Calculated properties

[DFT-r2SCAN] ScZr2Ga9 in P4/mmm: ρλ figure of merit along the worst transport axis = 12.6 ×10⁻¹⁶ Ω m²
[DFT-r2SCAN] Ni5IrGa6 in C2/m: ρλ figure of merit along the worst transport axis = 13.8 ×10⁻¹⁶ Ω m²
[DFT-r2SCAN] Hf4NbIn3 in P4/mmm: ρλ figure of merit along the worst transport axis = 135 ×10⁻¹⁶ Ω m²
[DFT-r2SCAN] TaZnAl in Amm2: ρλ figure of merit along the worst transport axis = 37.1 ×10⁻¹⁶ Ω m²